Simulation summary

compound; space group; system; observed; method; remark; result
tetragonal AuFe2Rh; P4/mmm; -; -; r²SCAN; -; "modulus of rigidity 73.3 GPa; Young's modulus of elasticity 195 GPa; Poisson's ratio 0.33; volumetric mass density 12.2 g/cm³; bulk modulus of elasticity 188 GPa; universal anisotropy index A^U 1.1"
monoclinic C6Cs2FeKN6; P2_1/c; -; -; r²SCAN; -; "C11 22.0 GPa; C12 17.5 GPa; C13 11.1 GPa; C22 28.9 GPa; C23 10.5 GPa; C33 25.4 GPa"
rhombohedral B6DyNi12; R-3m; -; -; r²SCAN; -; "absorption cross section per unit volume of a small sphere in water from 400 to 700 nm 21 μm²/μm³; absorption cross section per unit volume of a small sphere in water from 700 to 1350 nm 5.2 μm²/μm³"
rhombohedral Cs2O12PaU3; R-3m; -; -; r²SCAN; -; magnetic moment at the U site 0.30 μ_B
monoclinic O6PbRh2Tl2; C2/m; -; -; r²SCAN; -; E_form -0.90 eV atom⁻¹
monoclinic RhS12Ti6; C2/m; -; -; r²SCAN; -; "absorption cross section per unit volume of a small sphere in water from 400 to 700 nm 16 μm²/μm³; absorption cross section per unit volume of a small sphere in water from 700 to 1350 nm 6.5 μm²/μm³"
orthorhombic B2CoCr2; Immm; -; -; r²SCAN; -; E_form -0.27 eV atom⁻¹
orthorhombic AlO3Y; Pnma; magnesium atom occupying an aluminum lattice site (Mg_Al); -; r²SCAN with HSE06 band edges; further charges may be stable; luminescence band width at 300 K for capture of an electron by the defect with charge 0 0.73 eV
GaP; -; cadmium–cadmium complex (Cd_Ga–Cd_Ga); -; HSE; -; "total magnetization for charge state q = -1 1 μ_B; total magnetization for charge state q = -2 0 μ_B"
hexagonal PbPdPr; P-62m; -; -; r²SCAN; -; "average volume of praseodymium atoms by Bader partitioning 21.6 Å³; average volume of palladium atoms by Bader partitioning 24.1 Å³; average volume of lead atoms by Bader partitioning 27.6 Å³"
rhombohedral As3Sn4; R-3m; -; superconducting temperature 1.2 K (laitakarite type); PBEsol + SOC; -; "electron–phonon coupling constant λ 0.46; relative contribution of the three lowest phonon branches to λ 14 %; Tc 0.55 K; superconducting Tc from anisotropic theory 0.61 K; McMillan superconducting critical temperature 0.64 K; Tc^AD 0.66 K"
amorphous Ga0.8B0.2O0.91N0.39 on GaN; -; -; -; r²SCAN; a learned potential made the glass; "insulator mass density ρ 4.526 g/cm³; ε∞ of the gate dielectric 3.676"
Sr3Cu2Zn9; Immm; -; -; r²SCAN; -; "average volume of strontium atoms by Bader partitioning 20.3 Å³; average volume of copper atoms by Bader partitioning 18.4 Å³; average volume of zinc atoms by Bader partitioning 20.5 Å³"
trigonal Cl6K2Pb; P-3m1; -; -; GGA-PBEsol; -; electron effective mass 0.46 m₀
orthorhombic Au4Ga4Sc3; Immm; -; -; r²SCAN; -; "average net Bader charge per Sc atom 1.61 e; average net Bader charge per Au atom -1.11 e; average net Bader charge per Ga atom -0.09 e"
delafossite CuEuO2; -; -; -; HSE; -; theoretical band-gap energy 2.03 eV
rhombohedral Al2Co15La2; R-3m; -; -; r²SCAN; -; "La 5d contribution to N(EF) in states per eV per La atom 0.37; La 4f contribution to N(EF) in states per eV per La atom 0.078; Co 3d contribution to N(EF) in states per eV per Co atom 0.63; Al 3p contribution to N(EF) in states per eV per Al atom 0.26"
Li2CaGeO4; I-42m; (100) surface, ending in 2 O over Li2CaGe, from the bulk band edges; -; HSE; -; surface electron affinity (EA) 2.65 eV
Na2Zr(OH)6; P-3; -; -; r²SCAN+rVV10; -; electron effective mass 3.10 m₀
trigonal Ga6VY2; P-3m1; -; -; r²SCAN; -; (ρλ)_max (worst transport axis) 32.7 ×10⁻¹⁶ Ω m²
Ruddlesden-Popper O4Sr2Ti; -; applied [100]–[001] shear of +3%; -; HISS; -; theoretical Eg (direct) 4.396 eV
SiGe (110)–NiGe interface; -; -; -; r²SCAN; -; γ_int 1.07 J/m2
CdSb-type SbZn; -; -; -; r²SCAN + SOC; The undoped crystal's own electrons and holes change the coefficient by 10 μV/K or more up to 10¹⁹ per cm³ at 600 K and up to 10¹⁹ at 900 K, and the second set's often at heavier doping and lower temperature too. Those values, of which some even have their sign reversed, hang on the gap, and on giving electrons and holes the same relaxation time. r2SCAN usually makes a gap too narrow. HSE06 gives these bands a gap of 0.57 eV; "relaxation-time-normalized electrical conductivity of the undoped crystal parallel to the c axis at 300 K 0.0053 ×10¹⁸ per Ω m s; relaxation-time-normalized electrical conductivity of the undoped crystal parallel to the c axis at 600 K 0.38 ×10¹⁸ per Ω m s; relaxation-time-normalized electrical conductivity of the undoped crystal parallel to the c axis at 900 K 1.9 ×10¹⁸ per Ω m s"
orthorhombic CaCu3Ga2; Cmmm; -; -; r²SCAN; -; magnetization M 0.00 μB per atom
ThRh3 (110)/TiS3 (001) junction; -; -; -; r²SCAN+rVV10; this method failed a lab check: work of separation; separation work 2.24 J/m2
monoclinic ordered In0.5Al0.5S; C2/m; -; -; r²SCAN+rVV10; -; "phonon free energy Fph(50 K) 42 meV per atom; phonon free energy Fph(100 K) 38 meV per atom; phonon free energy Fph(200 K) 20 meV per atom; phonon free energy Fph(298 K) -8 meV per atom; phonon free energy Fph(600 K) -133 meV per atom; phonon free energy Fph(1000 K) -356 meV per atom"
monoclinic As4Fe; C2/m; -; -; r²SCAN; -; theoretical smallest valence-to-conduction band separation at the same k-point 0.37 eV
Sc4Te5Se; C2/m; -; -; r²SCAN+rVV10; -; volume per atom 28.5 A^3/atom
cubic C12In7La21Mn8; Fm-3m; -; -; r²SCAN; -; magnetization M 0.00 μB per atom
tetragonal NiSiTh; I4_1md; -; -; r²SCAN; -; "Drude plasma frequency 3.1 eV; rms Fermi velocity √⟨v_F²⟩ 0.30 ×10⁶ m/s; spin-summed density of states at the Fermi energy 0.79 per eV per atom; electron–phonon coupling constant λ 0.61; λtr 0.62; λtr-weighted median phonon energy 11 meV"
cubic CaF6He2Hf; Fm-3m; -; -; PBEsol+U; -; theoretical band-gap energy 7.72 eV
monoclinic Ag2Ga5; C2/m; -; -; r²SCAN; -; "hyperbolic bandwidth 0.00 eV; average interband ε₂ between 800 and 2500 nm 63"